Calculated properties

Compound & Space group & System & Theory & Remark & Result & expt. \\
\hline
ZnSc2InN & P4/mmm & on the lattice of MgSc2InN & MACE-MPA-0 (machine-learned potential) & - & lowest optical phonon frequency at Γ (imaginary shown as negative) -78.20 cm-1 & - \\
rhombohedral In2Al5As4Sb3 & R3m, #160 & - & PBEsol & - & average volume per atom 27.0 Å³ per atom & - \\
hexagonal NaTi2TaN4 & P63/mmc, #194 & treated as non-magnetic & r2SCAN & - & modulus of elasticity in shear 93.4 GPa; Young's modulus E 242 GPa & - \\
tetragonal Sr2InSi2 & P4/mbm, #127 & - & r2SCAN & - & mean ε2 over 800–2500 nm (interband only, no Drude term) 24 & - \\
ScZrNiSi2 & C2/m & - & r2SCAN & metallic, and in good metals electrons carry most of the heat & Pugh's ratio B/G 1.67; longitudinal wave velocity 7.06 km/s; shear wave velocity 4.07 km/s; average elastic wave velocity vm 4.52 km/s; ΘD 535 K; minimum lattice thermal conductivity κ_min 1.3 W/m·K & - \\
tetragonal calcium thioaluminate (CaAl2S4) & P-42m, #111 & - & MACE-MPA-0 (machine-learned potential) & without LO-TO splitting & highest phonon wavenumber at q = 0 (without LO–TO splitting) 446 cm-1 & - \\
hexagonal MnNi5 & P-62m, #189 & - & r2SCAN & metallic, and in good metals electrons carry most of the heat & Pugh's ratio B/G 2.41; longitudinal wave velocity 5.86 km/s; shear wave velocity 3.03 km/s; average elastic wave velocity vm 3.39 km/s; ΘD 454 K; minimum lattice thermal conductivity κ_min 1.3 W/m·K & - \\
rhombohedral Y2AgC & R-3m, #166 & - & r2SCAN & - & average partial charge on yttrium by Bader partitioning 1.71 e; average partial charge on silver by Bader partitioning -1.12 e; average partial charge on carbon by Bader partitioning -2.30 e & - \\
La4O4SeS2 & Amm2 & at 300 K & r2SCAN & - & median vg (heat carriers, highest-κ direction) 1.8 km/s; median lifetime of the phonons responsible for heat conduction along the easiest heat-flow direction 11 ps & - \\
hexagonal caesium auride oxide (Cs3AuO) & P63/mmc, #194 & - & r2SCAN+rVV10 & - & average atomic basin volume of cesium from Bader analysis 37.0 Å³; average atomic basin volume of gold from Bader analysis 50.0 Å³; average atomic basin volume of oxygen from Bader analysis 16.9 Å³ & - \\
KLiCeBr6 & P-31c & - & r2SCAN+rVV10 & - & K 3p orbital occupancy per atom 6.0; centre of gravity of the occupied K 3p states with respect to the top of the valence band -11.50 eV; Ce 5d orbital occupancy per atom 2.0; Ce 4f orbital occupancy per atom 1.0; centre of gravity of the occupied Ce 4f states with respect to the top of the valence band -0.52 eV; Br 4p orbital occupancy per atom 5.4 & - \\
tetragonal Rh2TiSb & I4/mmm, #139 & - & r2SCAN & - & Sb-site Vzz 11.3 ×10²¹ V/m²; EFG asymmetry parameter η at the Sb site 0.04; Sb quadrupolar coupling constant CQ (absolute value) 148 MHz; highest Sb NQR frequency 44.5 MHz & - \\
Sr3Cu2Ag4 & C2/m & - & r2SCAN & - & dNN(Cu–Ag) 2.58 Å; dNN(Sr–Ag) 3.30 Å & - \\
tetragonal ordered MgSn0.5Si0.5N2 & I-42m, #121 & - & r2SCAN & - & density ρ 4.33 g/cm3; E_hull (compound itself excluded from the hull) 74 meV per atom; atomisation energy per atom 4.67 eV/atom & - \\
orthorhombic MgNi2P & Pnma, #62 & - & r2SCAN & - & (ρλ)_max (worst transport axis) 40.1 ×10⁻¹⁶ Ω m² & - \\
UCm2N4 & Pbam & - & r2SCAN & - & energy above hull (E_hull) 0.0 meV per atom; atomisation energy per atom 6.25 eV/atom; density ρ 12.52 g/cm3; total magnetization 0.00 μB per formula unit; ΔHf (incl. SOC) -1.683 eV/atom & - \\
monoclinic RaLaBr5 & C2/c, #15 & - & r2SCAN+rVV10 & - & average volume per atom 32.6 Å³ per atom & - \\
LaLiTiO4 & P4/nmm & at 9 GPa & HSE06+BSE & doubtful & binding energy of the first direct exciton 0.559 eV; lowest bright exciton energy 4.041 eV; refractive index n at 589 nm with electron-hole interaction 2.135 & - \\
Sr2ZnCoO2Se2 & P3m1 & at 300 K & r2SCAN & - & intragrain lattice thermal conductivity along a for a grain size of 100 nm 4.9 W/m·K; intragranular κ_lat along the b axis (grain size 100 nm) 4.9 W/m·K; c-axis lattice thermal conductivity of a single 100 nm grain 2.1 W/m·K & - \\
tetragonal Ca2LaY(110) surface & P4mm, #99 & d_slab = 10.5 Å & vdW-DF-cx & doubtful: it includes the strain energy of another functional's geometry & surface energy 0.92 J/m² & - \\
monoclinic ScKS2O8 & C2/m, #12 & lattice parameters set to ScAgS2O8 values & HSE06+BSE & - & binding energy of the first direct exciton 1.668 eV; lowest bright exciton energy 5.002 eV; E_onset (α = 10 μm⁻¹) 4.905 eV; R(589 nm) 6.740 %; RI at 589 nm 1.701 & unstrained ScKS2O8 (phase not stated): refractive index 1.528 (single crystal, at 589 nm, in the basal plane, crystals regarded as uniaxial positive) \\
tetragonal Rb3Mn2Br7 & I4/mmm, #139 & - & r2SCAN+U+rVV10 & - & Mn-site Vzz -0.93 ×10²¹ V/m²; EFG asymmetry parameter η at the Mn site 0.00; Mn quadrupolar coupling constant CQ (absolute value) 7.44 MHz; highest Mn NQR frequency 2.23 MHz & - \\
YRh3B2 & P6/mmm & - & r2SCAN & - & density of electronic states at εF 0.36 per eV per atom & - \\
glassy Hf0.54Nb0.24Zr0.22O2.12 & - & - & r2SCAN+rVV10 & a learned potential made the glass & ε∞ 4.73; static dielectric constant 22.5 & - \\